crystal; space group; functional; result
Ta6W5Mo; Immm, #71; r2SCAN meta-GGA; "elastic constant (C44) 63.2 GPa; elastic constant (C55) 91.5 GPa; elastic constant (C66) 62.9 GPa"
Ba2CuTeO6; P-1, #2; r2SCAN meta-GGA; "elastic constant (C45) 9.4 GPa; elastic constant (C46) 2.8 GPa; elastic constant (C56) 8.6 GPa"
MgMn3O(PO4)3; P21/m; r2SCAN+U; "elastic constant (C44) 51.9 GPa; elastic constant (C55) 30.9 GPa; elastic constant (C66) 51.6 GPa; elastic constant (C15) 11.9 GPa; elastic constant (C25) -4.7 GPa; elastic constant (C35) -4.9 GPa"
La4GeAs2Te; P2/m, #10; r2SCAN+rVV10; elastic constant (C46) 19.2 GPa